DFT results

crystal	symmetry	functional	result
RbYF4	R-3m	LDA	unit-cell volume (hexagonal axes, 18 atoms) 284.5 Å³
M'-type YTaO4	-	PBEsol	unit-cell volume 144.7 Å³; number of formula units Z 2
Nb3VN4	P-6m2	PBE	unit-cell volume 83.20 Å³; number of atoms in the cell 8
tetragonal zinc thallium tin arsenide (ZnTl2SnAs4)	I-42m	HSE06	unit-cell volume 446.1 Å³; number of atoms in the cell 16
MnGa(BO3)2	P-1	r2SCAN+U	unit-cell volume 88.60 Å³; number of formula units Z 1; volume per atom 8.860 Å³
orthorhombic BaTaNO2	Imma	HSE06	unit-cell volume (Z = 4) 274.6 Å³
tetragonal Li-Ti-Nb-In compound LiTi2NbIn2	P4/mmm	r2SCAN	unit-cell volume (Z = 1) 110.9 Å³; volume per atom 18.49 Å³
tetragonal La-Rh-Pb compound LaRhPb3	I4mm	PET-OMAD-S (machine-learned potential)	unit-cell volume 270.1 Å³; number of atoms in the cell 10
tetragonal Mn6Cd2CN	P4/mmm	PET-OMat-S (machine-learned potential)	unit-cell volume 128.3 Å³; number of atoms in the cell 10
orthorhombic scandium vanadium cobalt boride (ScVCoB6)	Pmma	r2SCAN	unit-cell volume 148.9 Å³; number of atoms in the cell 18
monoclinic strontium vanadium oxide (Sr3VO4)	P2/c	HISS	unit-cell volume 239.9 Å³; number of atoms in the cell 16
tetragonal Y-Sc-Al compound YScAl6	P4/mmm	PET-MAD-S 1.6 (machine-learned potential)	unit-cell volume (Z = 1) 145.6 Å³
orthorhombic AuS2Cl	C222_1	PET-OMat-S+D3(BJ) (machine-learned potential)	unit-cell volume 389.7 Å³; number of atoms in the cell 16
orthorhombic neodymium chromium boride (NdCrB4)	Pbam	r2SCAN	unit-cell volume 253.0 Å³; number of formula units Z 4
TlMnWCl6	P-6	r2SCAN+U	unit-cell volume 513.9 Å³; number of atoms in the cell 18
hexagonal Na6CSe	P-6m2	PBEsol	unit-cell volume (8 atoms) 179.3 Å³
SiGe5	I-4m2	LDA	unit-cell volume 256.8 Å³; number of formula units Z 2
orthorhombic lead tin sulfide (Pb2SnS4)	Pbam	r2SCAN	unit-cell volume 367.2 Å³; number of atoms in the cell 14
hexagonal manganese nickel arsenide (MnNiAs)	P-62m	r2SCAN	unit-cell volume 123.1 Å³; number of atoms in the cell 9
tetragonal platinum nickel arsenide (Pt3Ni3As2)	P-4m2	PET-OMat-S (machine-learned potential)	unit-cell volume 112.0 Å³; number of atoms in the cell 8
rhombohedral scandium aluminum carbide (Sc2Al2C3)	R-3m	r2SCAN	unit-cell volume (hexagonal axes, Z = 3) 252.8 Å³
trigonal MoB2S4	P3	r2SCAN+rVV10	unit-cell volume (49 atoms) 791.3 Å³
rhombohedral manganese platinum fluoride (MnPtF6)	R-3	HISS	unit-cell volume (hexagonal axes, 24 atoms) 343.7 Å³
(CNCl)4(C2Cl6)	P-1	r2SCAN+rVV10	unit-cell volume 416.8 Å³; number of atoms in the cell 20; volume per atom 20.84 Å³